## rhombohedral Ag2I6Te (space group #148)
PET-MAD-S 1.6+D3(BJ) (machine-learned potential) results
cell volume (hexagonal axes): 951.9 Å³
number of formula units Z: 3